Calculated properties

Lu₂MgAl₄HfO₁₂ (#6) was studied in HSE06, where its net magnetic moment equals 0.00 μB/formula unit.
UCoP2 (P4/nmm) was studied in r2SCAN, where its net magnetic moment equals 2.60 μB/formula unit.
Sr2Sb2O7 (Fd-3m) was studied in HSE06, where its net magnetic moment equals 0.00 μB/formula unit.
Within r2SCAN, Zr₄Cu₃PdAl₄ (#10) (remark: another spin order may be lower) is found to have a net magnetic moment of 3.99 μB/formula unit.
Within r2SCAN, Mn4AlSb4 (I4/m) is found to have a net magnetic moment of 15.00 μB/formula unit.
Within r2SCAN, LuPd₂Au (#119) is found to have a net magnetic moment of 0.00 μB/formula unit.
WTiCrC₃ (#156) was studied in optB86b-vdW (remark: another spin order may be lower), where its net magnetic moment equals 0.51 μB/formula unit.
KSnO₂F (#123) was studied in r2SCAN, where its net magnetic moment equals 0.00 μB/formula unit.